When the (112) surface of LiSr3Ti5Ta3O21 (space group Cmc21) is calculated with DFT-r2SCAN, the E_surf is 1.07 J m⁻².
We ran PBEsol+DMFT at 600 K with U = 4.5 eV and a fixed double counting on Ti2Co3CuGa2 (space group Pn-3m) (u: 4.5, double counting: fixed, bands: pbesol, kelvin: 600) and found that its DMFT magnetic-ion character of the band-edge states (lesser of the two edge values, 0 if there is no gap or a broad band defines it) is 0.00 %.
We ran Boltzmann equation in the hybrid HSE06 on KNaLiAs (space group P6₃mc) and found that its off-diagonal share of the lattice thermal conductivity at 300 K in an HSE06 BTE calculation is 5.78 %, its κL anisotropy (max/min) at 300 K from the HSE06 phonon BTE is 2.21, its lowest principal lattice thermal conductivity (LTC) at 300 K from an HSE06 phonon BTE calculation is 0.90 W/m-K, its average fractional linewidth Γ/ω at T = 300 K from the HSE06 phonon BTE is 3.12 % and its average lattice thermal conductivity at 300 K (HSE06) is 1.63 W/m-K.
When the 119Sn Mössbauer spectrum of Ti4GaSnN2 (space group P-6m2) is calculated with DFT-r2SCAN, the Sn Mössbauer shift δ (w.r.t. CaSnO₃ or SnO₂) is 1.94 mm/s, the Sn quadrupole splitting is 2.16 mm/s, the Vzz at the Sn nucleus is -26.0 ×10²¹ V/m² and the (Vxx − Vyy)/Vzz at the Sn site is 0.00.
We ran DFT-r2SCAN on bismuth on the aluminum site in fluorite-type PtAl₂ (1 in 16) and found that its lattice parameter along the a axis is 5.966 Å, its mean distance between the dopant and its 4 nearest neighbours is 2.692 Å and its volumetric strain based on volume per atom is 3.146 %.
We ran DFT-r2SCAN on LiVO₃ (space group Pbcn) and found that its formation energy per atom is -2.52 eV atom⁻¹.
When YRhSi (space group Pnma) is calculated with DFT-r2SCAN, the stiffness coefficient c11 is 232 GPa, the stiffness coefficient c12 is 75.2 GPa, the stiffness coefficient c13 is 94.6 GPa, the stiffness coefficient c22 is 233 GPa, the stiffness coefficient c23 is 114 GPa and the stiffness coefficient c33 is 158 GPa.
We ran DFT-r2SCAN on LaMg₅Rh₂ (space group Immm) and found that its ⟨q_Bader⟩(La) is 1.39 e, its ⟨q_Bader⟩(Mg) is 1.24 e and its ⟨q_Bader⟩(Rh) is -3.79 e.
When Sb on Si's site in alpha-quartz SiO2 (space group P3221) is calculated with r2SCAN with HSE06 band edges, the zero-phonon line energy E_ZPL for capture of a hole by the defect with charge -1 is 4.24 eV, the lattice relaxation energy for hole capture by the -1 charge state is 1.48 eV, the average phonon energy for hole capture in charge state -1 is 65 meV, the classical energy barrier for hole capture by multiphonon emission at charge -1 is 1.29 eV, the PL peak position for radiative hole capture by the -1 charge state is 2.76 eV and the photoluminescence linewidth at 300 K for recombination of a valence-band hole with the defect in charge state -1 is 0.79 eV.
When Na₂Ni₃Cl₈ (space group R3̄m) is calculated with r2SCAN+U, the ΔE_hull is 20 meV/atom and the volumetric mass density is 2.97 g/cm³.
When a random alloy of Zn0.625Mg0.375Al2O4 (space group Fd-3m) is calculated with DFT-r2SCAN, the alloy mixing energy E_mix is -0.7 meV/atom, the interaction parameter Ω is -0.022 eV per shared site, the volumetric mass density is 4.23 g/cm³ and the deviation from Vegard's law, (V − V_Vegard)/V_Vegard is 0.0 %.
We ran DFT-r2SCAN on AcNpTiO₆ (space group P312) and found that its magnetisation μ0M is 0.17 T.
When Cd₃BeS₄ (space group I4̄2m) is calculated with DFT-r2SCAN, the formation energy per atom is -0.88 eV atom⁻¹.
When Y3CoAl3 (space group Cmcm) (double counting: fixed, bands: pbesol, kelvin: 600) is calculated with PBEsol+DMFT at 600 K with a fixed double counting, the DMFT magnetic-ion character of the band-edge states (lesser of the two edge values, 0 if there is no gap or a broad band defines it) is 0.00 %.
When trinickel boride (010) (Pnma) deposited on antimony (0001) (R3̄m) is calculated with r2SCAN+rVV10, the work of interfacial separation is 2.82 J m⁻², the shortest nearest-neighbor distance across the interface is 2.46 Å and the contact potential across the interface is 0.703 eV.
We ran r2SCAN+rVV10 on monolayer HfS2 on NbSe2 and found that its unrelaxed work of separation W_sep is 0.256 J m⁻², its interfacial separation d_int is 3.34 Å, its contact work function is 5.778 eV and its ΔE_vac on adding the sheet is -0.047 eV.
When a (110)-oriented CuScSi₂O₆ surface (space group C2/c) is calculated with DFT-r2SCAN, the E_surf is 0.82 J m⁻².
When a neutral praseodymium vacancy in PrThRh₂ (space group Amm2) is calculated with DFT-r2SCAN (remark: 4f moments left out), the change in net magnetic moment per vacancy is 0.00 μ_B.
We ran r2SCAN+rVV10 on NbMoS4 (space group P-6m2) and found that its density of states at the Fermi energy is 0.15 per eV per atom.
When Sr₂PtAg (space group Amm2) is calculated with DFT-r2SCAN, the interband imaginary permittivity ε″ at 0.5 eV is 12, the interband imaginary permittivity ε″ at 0.75 eV is 12, the interband imaginary permittivity ε″ at 1 eV is 7.3, the interband imaginary permittivity ε″ at 1.25 eV is 9.1, the interband imaginary permittivity ε″ at 1.5 eV is 18 and the interband imaginary permittivity ε″ at 2 eV is 12.
We ran DFT-r2SCAN on Sc₂Mg₃Ni₂ (space group Cmmm) and found that its bulk elastic modulus is 60 GPa.
We ran DFT-r2SCAN on LiBaPuO₅ (space group C2/c) and found that its hole effective mass perpendicular to the bc plane is 1.4 m₀, its b-axis hole mass mh,b is 2.5 m₀ and its hole effective mass along the c axis is 8.3 m₀.
When C₃₀H₃₈S₁₂ (space group P1̄) is calculated with r2SCAN with spin–orbit coupling, the electronic band gap at the r2SCAN+SOC level is 1.60 eV.
When Pm-3m FeNi3(110) on Fm-3m ZrO2(110) is calculated with r2SCAN+rVV10 with HSE06 band edges (remark: this method failed a lab check: a barrier's change between two metals on one substrate), the n-type Schottky barrier is 1.66 eV and the p-type Schottky barrier is 3.33 eV.